DFT results

WNi2 in Cmcm by PBEsol => Debye temperature derived from elastic moduli 405.0 K
CrZr2O6 in P-1 by Boltzmann equation in r2SCAN+U => wave-like tunneling fraction of the lattice thermal conductivity at room temperature from the Boltzmann transport equation with r2SCAN+U 6.36 %, average frequency-normalised phonon broadening at room temperature from r2SCAN+U Boltzmann transport calculations 2.53 %